Computed values

[HSE06] LuAlO₃ (space group P6₃/mmc): calculated bandgap energy = 5.3 eV
[DSH] CaPdO₃ (space group P6₃mc), cell parameters taken from BaPdO₃: calculated bandgap energy = 4.9 eV
[HSE06] ordered Cs₀.₅Rb₀.₅SrBi (space group P4mm): calculated bandgap energy = 1.2 eV
[HSE06] ordered Cd₀.₅Zn₀.₅In₂O₄ (space group R3m): calculated bandgap energy = 2.1 eV
[HSE06] IrCuZnSn (space group I4̄m2): calculated bandgap energy = 0.0 eV
[HSE06] PdPt₂Si₄ (space group R3̄m), under biaxial strain of -2.4% in the (0001) plane: calculated bandgap energy = 0.0 eV
[PBEsol+U] LuAuF₆ (space group R3̄): calculated bandgap energy = 0.0 eV
[PBEsol+DMFT] B2 MnPd, under biaxial strain of -1% in the (110) plane (remark: not the ground state): calculated bandgap energy = 0.0 eV; vs experimental value: unstrained MnPd (P4/mmm): band gap 0 eV (metallic, no gap)
[evGW0@r2SCAN] Ag2ZnSiSSe3 (space group Cm), +2.4% biaxial strain in the (001) plane, other dimensions held: calculated bandgap energy = 1.8 eV
[DD-RSH-CAM] RbIBr₂ (space group R3̄m): calculated bandgap energy = 4.9 eV
[rVV10] rhombohedral Bi₂Te₃, uniaxially strained by +3% along [112̄0], zero transverse strain: calculated bandgap energy = 0.1 eV; vs experimental value: unstrained Bi2Te3 (R-3m): band gap 0.14 eV (298 K, indirect)
[evGW0@r2SCAN] In5Ga2P5As2 (space group R3m), at 3 GPa: calculated bandgap energy = 1.2 eV